Formula; Space group; Functional; Result
hexagonal CdSrSbH; P63mc, No. 186; r2SCAN; conventional cell volume (8 atoms) 197.7 Å³
tetragonal Cu6La2P5; I4/mmm, No. 139; r2SCAN; "conventional cell volume 423.3 Å³; number of formula units Z 2; volume per atom 16.28 Å³"
monoclinic Ga6P3NSb2; Cm, No. 8; SevenNet-0 (machine-learned potential); "conventional cell volume 519.6 Å³; number of formula units Z 2"
trigonal AlFeLaGe2; P3m1, No. 156; r2SCAN; conventional cell volume (Z = 1) 108.7 Å³